Simulation summary

At the MACE-MPA-0 (machine-learned potential) level, MnPd6In (Cmcm) shows a volume of the unit cell of 511.8 Å³, a number of formula units Z of 4 and a volume per atom of 15.99 Å³.
At the PBE level, Ge1 Si3 (C2) shows a volume of the unit cell of 308.2 Å³ and a number of atoms in the cell of 16.
At the r²SCAN level, Cu1 Pt4 Rh1 Ti6 (I4/mmm) shows a volume of the unit cell (Z = 2) of 358.9 Å³.
At the MACE-MPA-0 (machine-learned potential) level, CoNi3Cu2Sn2 (Fmmm) shows a volume of the unit cell of 425.8 Å³ and a number of atoms in the cell of 32.
At the PBEsol level, SrPtO3 (Imma) shows a volume of the unit cell of 247.0 Å³, a number of atoms in the cell of 20 and a volume per atom of 12.35 Å³.
According to r²SCAN, Al1 Fe2 O6 Ti1 (P4/mmm) has a volume of the unit cell (Z = 1) of 101.9 Å³.
At the r²SCAN level, YLiTi2O6 (Pmn21) shows a volume of the unit cell of 215.4 Å³ and a number of atoms in the cell of 20.
According to r2SCAN+D3(BJ), Sn2S3Se (Cm) has a volume of the unit cell of 572.0 Å³, a number of atoms in the cell of 24 and a volume per atom of 23.83 Å³.
At the r2SCAN+U level, Ba1 Cu2 O4 (P4/mnc) shows a volume of the unit cell of 220.5 Å³, a number of formula units Z of 2 and a volume per atom of 15.75 Å³.
At the PBEsol level, RbPaSe3 (Pm-3m) shows a volume of the unit cell of 161.8 Å³ and a number of atoms in the cell of 5.
At the r2SCAN+rVV10 level, Bi (I-43d) shows a volume of the unit cell (12 atoms) of 377.0 Å³.
According to r²SCAN, B2 N2 Zr3 (R3m) has a volume of the unit cell (hexagonal axes, 21 atoms) of 240.2 Å³ and a volume per atom of 11.44 Å³.
According to r²SCAN, Al1 As1 Se3 Zn3 (C222₁) has a volume of the unit cell (Z = 4) of 728.6 Å³ and a volume per atom of 22.77 Å³.
According to r²SCAN, Al1 La6 Mg22 (Fm3̄m) has a volume of the unit cell (Z = 4) of 3057 Å³.
According to r²SCAN, N4 Na1 Zr3 (Pm3̄m) has a volume of the unit cell (8 atoms) of 94.88 Å³.
According to r²SCAN, Bi1 Ga1 O3 (R3̄) has a volume of the unit cell (hexagonal axes, Z = 6) of 464.7 Å³ and a volume per atom of 15.49 Å³.
At the MACE-MPA-0 (machine-learned potential) level, Ca1 Ge6 Ru4 (I4̄2m) shows a volume of the unit cell of 398.0 Å³, a number of atoms in the cell of 22 and a volume per atom of 18.09 Å³.
According to PBE, Ti2NbB6 (P6/mmm) has a volume of the unit cell of 79.11 Å³, a number of formula units Z of 1 and a volume per atom of 8.790 Å³.
At the Tersoff (force field) level, orthorhombic tridymite (SiO₂) (C222₁) shows a volume of the unit cell of 376.9 Å³ and a number of atoms in the cell of 24.
At the r²SCAN level, Hg3 S5 Se3 Zn5 (P3m1) shows a volume of the unit cell of 368.4 Å³ and a number of atoms in the cell of 16.
According to r2SCAN+rVV10, NaLaSiSe4 (P21) has a volume of the unit cell of 372.5 Å³, a number of formula units Z of 2 and a volume per atom of 26.61 Å³.
According to r2SCAN+SOC, Ta5 W3 (P4/mmm) has a volume of the unit cell of 136.9 Å³ and a number of atoms in the cell of 8.
At the r²SCAN level, Ca2 La1 O6 Ta1 (P1̄) shows a volume of the unit cell of 273.4 Å³, a number of formula units Z of 2 and a volume per atom of 13.67 Å³.
According to PET-MAD-S 1.6 (machine-learned potential), BaAgGaSn2 (I-4m2) has a volume of the unit cell (Z = 2) of 273.1 Å³.